Computed values

As measured, NaN3 (F5_1, trigonal, R-3m) has a density of 1.846 g/cm³. r²SCAN gives NaN3 [C2/m] a density ρ of 1.93 g/cm3 and an energy of cohesion of 3.99 eV atom⁻¹.